Computed values

r²SCAN+DMFT at 600 K with a fixed double counting, paramagnetic predicts that Li8LuScTi4Te13 (space group P3m1) (double counting: fixed, bands: r2scan, kelvin: 600) has a DMFT gap in the paramagnetic phase of 0.0 eV, a largest long-lived local moment along one axis in paramagnetic DMFT of 1.03 μB and a largest DMFT instantaneous local moment m_inst along the spin quantisation axis of 1.72 μB.
PBEsol+DMFT at 600 K with a fixed double counting, paramagnetic predicts that C40 CrSi₂ has a DMFT gap in the paramagnetic phase of 0.3 eV, an instantaneous on-site magnetic moment m_inst (DMFT) of 1.82 μB and a long-time μ_loc (DMFT) of 0.07 μB. Experimentally, CrSi2 (P6222) has a band gap of 0.35 eV (C40, thermal gap, resistivity and Hall effect).
r²SCAN+DMFT at 600 K with a fixed double counting, paramagnetic predicts that InFeRh₂ (space group Fm3̄m) (double counting: fixed, bands: r2scan, kelvin: 600) has a DMFT gap in the paramagnetic phase of 0.0 eV, a largest long-lived local moment along one axis in paramagnetic DMFT of 3.05 μB and a largest DMFT instantaneous local moment m_inst along the spin quantisation axis of 3.17 μB.
r²SCAN+DMFT at 600 K with a fixed double counting, paramagnetic gives AgCo₂La₂ (space group P4/mbm) (double counting: fixed, bands: r2scan, kelvin: 600) a DMFT gap in the paramagnetic phase of 0.0 eV, a correlation-induced mass enhancement calculated with DMFT of 1.49 and a long-time μ_loc (DMFT) of 0.40 μB.
PBEsol+DMFT at 600 K with U = 10.5 eV, paramagnetic gives Ni₂SrO₄ (space group P2₁/m) (u: 10.5, double counting: following, kelvin: 600) a DMFT gap in the paramagnetic phase of 0.0 eV, a largest long-lived local moment along one axis in paramagnetic DMFT of 1.00 μB and a largest DMFT instantaneous local moment m_inst along the spin quantisation axis of 1.39 μB.
r²SCAN+DMFT at 600 K with a fixed double counting, paramagnetic predicts that Hf3Mn2RuO (space group F-43m) (double counting: fixed, bands: r2scan, kelvin: 600) has a DMFT gap in the paramagnetic phase of 0.0 eV, a long-time μ_loc (DMFT) of 1.97 μB and an instantaneous on-site magnetic moment m_inst (DMFT) of 2.7 μB.
r²SCAN+DMFT at 600 K with a fixed double counting, paramagnetic predicts that AlNiZr (space group P6̄2m) has a DMFT gap in the paramagnetic phase of 0.0 eV, a correlation-induced mass enhancement calculated with DMFT of 1.10, a Sommerfeld coefficient γ per formula unit from DMFT of 2.6 mJ/(mol K²), a largest DMFT instantaneous local moment m_inst along the spin quantisation axis of 1.03 μB and a largest long-lived local moment along one axis in paramagnetic DMFT of 0.00 μB.
r²SCAN+DMFT at 600 K with a fixed double counting, paramagnetic gives CoCaN (space group P4₂/mmc) (double counting: fixed, bands: r2scan, kelvin: 600) a DMFT gap in the paramagnetic phase of 0.0 eV, a largest long-lived local moment along one axis in paramagnetic DMFT of 0.84 μB and a largest DMFT instantaneous local moment m_inst along the spin quantisation axis of 1.57 μB.